First-principles data

The (110) surface plane of cubic MnIrCoAl (F$\bar{4}$3m) (10.3 Å thick film) was studied in PBEsol+DMFT, where its largest lasting moment of a d shell in the paramagnet equals 3.710 μB and its largest instantaneous moment of a d shell equals 3.850 μB.

tetragonal CaCrRh$_2$ (P4/mmm) (at 6 GPa) was studied in PBEsol+DMFT, where its largest lasting moment of a d shell in the paramagnet equals 2.218 μB and its largest instantaneous moment of a d shell equals 2.854 μB.

Within PBEsol+DMFT, Ir substituting for Co (site 1 of 2) in Co2NiCuAl4 (Pmm2) (1 in 8) is found to have a largest lasting moment of a d shell in the paramagnet of 0.176 μB and a largest instantaneous moment of a d shell of 1.336 μB.

rhombohedral Ta$_4$Nb$_3$ (R$\bar{3}$m) was studied in PBEsol+DMFT, where its largest lasting moment of a d shell in the paramagnet equals 0.133 μB, its largest instantaneous moment of a d shell equals 1.736 μB and its mass enhancement of the quasiparticles equals 1.055.